Simulation summary

## Nb2Rh2AsP [#11]
HSE06 hybrid DFT results
cell volume V: 175.0 Å³
number of formula units Z: 2
volume per atom: 14.59 Å³